compound & symmetry & functional & result \\
\hline
Hf4InC2Bi & P-6m2 & DFT-r2SCAN & interband part of Im ε(ω) at a photon energy of 0.5 eV 58; interband part of Im ε(ω) at a photon energy of 0.75 eV 43; interband part of Im ε(ω) at a photon energy of 1 eV 30; interband part of Im ε(ω) at a photon energy of 1.25 eV 27; interband part of Im ε(ω) at a photon energy of 1.5 eV 20; interband part of Im ε(ω) at a photon energy of 2 eV 15 \\
La4RuAu3 & Pm & DFT-r2SCAN & interband part of Im ε(ω) at a photon energy of 0.5 eV 74; interband part of Im ε(ω) at a photon energy of 0.75 eV 52; interband part of Im ε(ω) at a photon energy of 1 eV 35; interband part of Im ε(ω) at a photon energy of 1.25 eV 28; interband part of Im ε(ω) at a photon energy of 1.5 eV 23; interband part of Im ε(ω) at a photon energy of 2 eV 16 \\
CoZn4 & I4/mmm & DFT-r2SCAN & interband part of Im ε(ω) at a photon energy of 0.5 eV 68; interband part of Im ε(ω) at a photon energy of 0.75 eV 50; interband part of Im ε(ω) at a photon energy of 1 eV 39; interband part of Im ε(ω) at a photon energy of 1.25 eV 41; interband part of Im ε(ω) at a photon energy of 1.5 eV 33; interband part of Im ε(ω) at a photon energy of 2 eV 23 \\
Sc4Pd3Ga & R-3m & DFT-r2SCAN & interband part of Im ε(ω) at a photon energy of 3 eV 6.5; interband part of Im ε(ω) at a photon energy of 5 eV 13 \\
MoAlB MAB phase & Cmcm & DFT-r2SCAN & interband part of Im ε(ω) at a photon energy of 0.5 eV 25; interband part of Im ε(ω) at a photon energy of 0.75 eV 23; interband part of Im ε(ω) at a photon energy of 1 eV 19; interband part of Im ε(ω) at a photon energy of 1.25 eV 13; interband part of Im ε(ω) at a photon energy of 1.5 eV 9.7; interband part of Im ε(ω) at a photon energy of 2 eV 12 \\
Y4Pt3Ag & Pm & DFT-r2SCAN & interband part of Im ε(ω) at a photon energy of 0.5 eV 53; interband part of Im ε(ω) at a photon energy of 0.75 eV 53; interband part of Im ε(ω) at a photon energy of 1 eV 38; interband part of Im ε(ω) at a photon energy of 1.25 eV 25; interband part of Im ε(ω) at a photon energy of 1.5 eV 16; interband part of Im ε(ω) at a photon energy of 2 eV 12 \\
YIr3Al2 & P6/mmm & DFT-r2SCAN & interband part of Im ε(ω) at a photon energy of 3 eV 9.4; interband part of Im ε(ω) at a photon energy of 5 eV 6.4 \\
Ni2PtTe6 & C2/m & r²SCAN+rVV10 & interband part of Im ε(ω) at a photon energy of 0.5 eV 64; interband part of Im ε(ω) at a photon energy of 0.75 eV 47; interband part of Im ε(ω) at a photon energy of 1 eV 42; interband part of Im ε(ω) at a photon energy of 1.25 eV 35; interband part of Im ε(ω) at a photon energy of 1.5 eV 32; interband part of Im ε(ω) at a photon energy of 2 eV 24 \\
PdSnSe & Pca21 & DFT-r2SCAN & interband part of Im ε(ω) at a photon energy of 0.5 eV 5.0; interband part of Im ε(ω) at a photon energy of 0.75 eV 15; interband part of Im ε(ω) at a photon energy of 1 eV 20; interband part of Im ε(ω) at a photon energy of 1.25 eV 20; interband part of Im ε(ω) at a photon energy of 1.5 eV 20; interband part of Im ε(ω) at a photon energy of 2 eV 32 \\
SbN2Te2 & C2/m & r²SCAN+rVV10 & interband part of Im ε(ω) at a photon energy of 3 eV 14; interband part of Im ε(ω) at a photon energy of 5 eV 5.8 \\
Ta3Ru2Pt & Pmma & DFT-r2SCAN & interband part of Im ε(ω) at a photon energy of 0.5 eV 75; interband part of Im ε(ω) at a photon energy of 0.75 eV 49; interband part of Im ε(ω) at a photon energy of 1 eV 37; interband part of Im ε(ω) at a photon energy of 1.25 eV 33; interband part of Im ε(ω) at a photon energy of 1.5 eV 31; interband part of Im ε(ω) at a photon energy of 2 eV 26 \\
cubic barium ruthenium trioxide & - & DFT-r2SCAN & interband part of Im ε(ω) at a photon energy of 0.5 eV 3.6; interband part of Im ε(ω) at a photon energy of 0.75 eV 1.7; interband part of Im ε(ω) at a photon energy of 1 eV 0.88; interband part of Im ε(ω) at a photon energy of 1.25 eV 0.62; interband part of Im ε(ω) at a photon energy of 1.5 eV 0.58; interband part of Im ε(ω) at a photon energy of 2 eV 1.1 \\